DFT results

crystal; symmetry; method; unscreened Drude plasma energy [eV]; lowest unscreened intraband plasma energy over electric-field directions [eV]; plasmonic quality factor −ε_1/ε_2 at 633 nm; solar energy absorption of an opaque layer [%]; visible light transmission (VLT) through a 10 nm film [%]; spectral width of the indefinite-permittivity range [eV]
CuAu4Ge; C2/m; r²SCAN; 6.11; 4.47; 0.59; 31; 23; 0.00